Compound & Space group & Case & expt. & Functional & Remark & Result \\
\hline
cupric chloride & - & 2D sheet, uniaxially strained in-plane by +2.4%, normal to a shortest lattice vector, remaining dimensions unchanged & - & PBEsol & - & largest on-site spin moment 0.464 μ_B; elastic strain energy 0.333 meV per atom; 2D uniaxial stress σ (positive in tension) 0.222 N/m \\
Cu$_{2}$MnRb$_{2}$Te$_{4}$ & - & thin (110)-oriented layer, slab thickness of about 8 Å, indexed in the ordered cell, Te atoms nearest the surface replaced with S & - & HSE06 & - & largest on-site spin moment 3.675 μ_B \\
MnCsAs & No. 129 & - & - & HSE06 & - & largest on-site spin moment 4.126 μ_B \\
VTa$_{2}$O$_{6}$ & No. 136 & - & - & PBEsol & not the ground state; doubtful: the moment doesn't fit the electron count, so bands are partly filled on this k-mesh & largest on-site spin moment 1.940 μ_B \\
MoF$_{2}$Cl$_{2}$ & No. 13 & at p = 4.5 GPa & - & PBEsol & - & largest on-site spin moment 0.362 μ_B \\
FeSc$_{2}$CaS$_{6}$ & No. 148 & - & - & HSE06 & - & largest on-site spin moment 2.493 μ_B \\
TiSc$_{4}$Te$_{3}$ & No. 221 & - & - & r2SCAN+SOC & doubtful & largest on-site spin moment 1.790 μ_B \\
Pt2FeNi2Si2 & C2/m & spins 120° spiral & - & PBEsol & - & largest on-site spin moment 1.823 μ_B; DOS within ~0.4 eV of E$_{F}$ 0.797 states/eV per atom \\
FeEu$_{2}$H$_{6}$ & No. 225 & (001) in-plane biaxial strain of -0.5% & - & LC-ωPBE & - & largest on-site spin moment 6.854 μ_B; elastic strain energy 0.236 meV per atom; mean biaxial stress (tension positive) -0.749 GPa \\
iron monotelluride & No. 194 & - & FeTe (P4/nmm): ordered moment 2 μB (for Fe, approximate, slightly off-stoichiometric) & HSEsol & - & largest on-site spin moment 3.151 μ_B \\